Q: What does PET-OMAD-S (machine-learned potential) give for alpha-Sn (Fd-3m)?
A: The conventional cell volume (8 atoms) is 278.3 Å³.

Task: estimate the rev-vdW-DF2 result for cubic stannous telluride.
Answer: conventional cell volume (Z = 4) 270.3 Å³

Q: What does DFT-r2SCAN give for O6 Sb1 Ta1 Ti1 (Cc)?
A: The conventional cell volume (Z = 4) is 443.9 Å³.

Q: What does DFT-PBE give for K2PbPCl (Cmmm)?
A: The conventional cell volume (Z = 2) is 345.0 Å³ and the volume per atom is 34.50 Å³.

Task: estimate the vdW-DF3-opt2 result for Ca1 Nd2 Se2 Te8 (P-4m2).
Answer: conventional cell volume 393.9 Å³, number of atoms in the cell 13 and volume per atom 30.30 Å³

Task: estimate the r2SCAN+D3(BJ)+SOC result for C5H7Br2N5 (Pnma).
Answer: conventional cell volume (Z = 4) 882.1 Å³

Q: What does DFT-PBE give for In1 Pt1 Yb1 (Pnma)?
A: The conventional cell volume is 268.6 Å³ and the number of formula units Z is 4.

Task: estimate the DFT-PBEsol result for Fe1 Ni1 Sb1 (P-62m) (remark: not the ground state).
Answer: conventional cell volume (Z = 3) 130.7 Å³

Task: estimate the MACE-MPA-0 (machine-learned potential) result for Li1 Na3 Te2 (P-4m2).
Answer: conventional cell volume (6 atoms) 181.5 Å³

Q: What does DFT-r2SCAN give for lithium tetraiodogallate (LiGaI4) (I-4)?
A: The conventional cell volume is 494.8 Å³ and the number of formula units Z is 2.

Task: estimate the GFN1-xTB (tight binding) result for Pb1 Si7 (Cm).
Answer: conventional cell volume (16 atoms) 384.4 Å³

Q: What does DFT-r2SCAN give for Fe2 Na1 O5 (Cmcm)?
A: The conventional cell volume (32 atoms) is 332.2 Å³ and the volume per atom is 10.38 Å³.